crystal & symmetry & functional & result \\
\hline
Ag₂BiNbO₆ & R3, rhombohedral & MACE-MPA-0 (machine-learned potential) & unit cell volume (hexagonal axes, Z = 3) 430.7 Å³ \\
Sr₃ZnO₄ & Cmmm, orthorhombic & DFT (PBEsol) & cell volume (Z = 2) 244.1 Å³ \\
TaVSe₅ & Pmn2₁, orthorhombic & HSE06+D3 & volume of the conventional unit cell 439.1 Å³; number of formula units Z 2; volume per atom 31.36 Å³ \\
Ag2Sn3Se8 & C2/m & DFT (PBEsol) & cell volume V 656.3 Å³; number of atoms in the cell 26 \\
Cu2In3 & P-3m1 & r2SCAN+SOC & unit cell volume (Z = 1) 96.12 Å³; volume per atom 19.22 Å³ \\
Heusler TiRu2Al & Fm-3m & SOGGA & volume of the unit cell (16 atoms) 217.4 Å³ \\
Cd4SeTe3 & R3m & DFT (PBEsol) & unit cell volume (hexagonal axes, 24 atoms) 784.0 Å³ \\
Co₂TiAl₄ & Cm, monoclinic & DFT (PBEsol) & cell volume 185.7 Å³; number of formula units Z 2 \\
Sc₂Hf₂BiSb & I4mm, tetragonal & DFT (PBEsol) & conventional cell volume (Z = 2) 270.8 Å³ \\
Li₂Pd₇Pt₅Cd₂ & I4̄2m, tetragonal & DFT (PBEsol) & unit-cell volume 472.0 Å³; number of atoms in the cell 32 \\
ordered Ti₀.₅Zr₀.₅O₂ & I4̄m2, tetragonal & PET-OMat-S (machine-learned potential) & volume of the conventional unit cell 157.7 Å³; number of atoms in the cell 12; volume per atom 13.14 Å³ \\
Ti4Hg2N & Fd-3m & r2SCAN+rVV10 & unit cell volume 1733 Å³; number of formula units Z 16 \\
K2Na5 & R-3m & r2SCAN meta-GGA & volume of the conventional unit cell (hexagonal axes) 6090 Å³; number of formula units Z 18 \\
La2Y2Ge2O & I4/mmm & r2SCAN+D3(BJ)-ATM & cell volume V (14 atoms) 338.3 Å³ \\
aluminum phosphate (AlPO₄) & I4̄, tetragonal & MACE-MPA-0 (machine-learned potential) & cell volume 196.6 Å³; number of atoms in the cell 12 \\
Ag₂ZnGa₂S₅ & Cm, monoclinic & PET-MAD-S 1.6 (machine-learned potential) & unit cell volume (Z = 2) 422.4 Å³ \\
Rh₃ZnAl₂ & P4/mmm, tetragonal & r2SCAN meta-GGA & conventional cell volume (Z = 1) 79.20 Å³ \\
Hf2Zr2Pb3B3 & P3m1 & r2SCAN meta-GGA & unit-cell volume 192.1 Å³; number of formula units Z 1; volume per atom 19.21 Å³ \\
Hf₆CO₂ & P3̄1m, trigonal & r2SCAN meta-GGA & conventional cell volume 140.0 Å³; number of atoms in the cell 9 \\
SrPbZrNbO₆ & I4̄, tetragonal & DFT (PBEsol) & volume of the unit cell 268.7 Å³; number of formula units Z 2; volume per atom 13.44 Å³ \\
BaPt₂ & Fd3̄m, cubic & r2SCAN meta-GGA & volume of the conventional unit cell 517.7 Å³; number of atoms in the cell 24; volume per atom 21.57 Å³ \\
Ba₃HfO₅ & P3₁21, trigonal & HSE06 hybrid DFT & unit cell volume (27 atoms) 504.4 Å³ \\
YCr₇Sn₈TaAs₇O₄₈ & Cmm2, orthorhombic & r2SCAN+U & unit-cell volume (144 atoms) 1538 Å³ \\
MgNiO₂ & R3̄m, rhombohedral & DFT (PBEsol) & cell volume (hexagonal axes, 12 atoms) 109.0 Å³; volume per atom 9.085 Å³ \\
ZrPtS4 & P2/m & PET-MAD-S 1.6+D3(BJ) (machine-learned potential) & cell volume (6 atoms) 124.6 Å³; volume per atom 20.77 Å³ \\
Au₂InPdSb₂ & R3m, rhombohedral & DFT (PBEsol) & unit cell volume (hexagonal axes) 406.6 Å³; number of atoms in the cell 18 \\
gallium nitride (GaN) & - & GFN1-xTB (tight binding) & unit cell volume 51.83 Å³; number of formula units Z 2 \\
SrCu₄As₂ & R3̄m, rhombohedral & r2SCAN+rVV10 & unit cell volume (hexagonal axes, Z = 3) 348.4 Å³ \\
Cs₃InSb₂ & Ibam, orthorhombic & r2SCAN+rVV10 & cell volume 1104 Å³; number of formula units Z 4 \\
VRhGe & F-43m & rSCAN & volume of the conventional unit cell (12 atoms) 191.2 Å³ \\
Li₅Cu₂Ge₂ & P3̄m1, trigonal & r2SCAN+rVV10 & unit-cell volume 122.3 Å³; number of formula units Z 1 \\
CuHg₂AlS₄ & I4̄, tetragonal & PET-MAD-S 1.6 (machine-learned potential) & volume of the unit cell 349.8 Å³; number of atoms in the cell 16 \\